vdW-DF3-opt2 run on MoSi2-type Hf2Cu finished: unit cell volume = 109.9 Å³, number of formula units Z = 2
SevenNet-l3i5 (machine-learned potential) run on hexagonal WN (No. 187) finished: volume of the conventional unit cell (Z = 1) = 20.79 Å³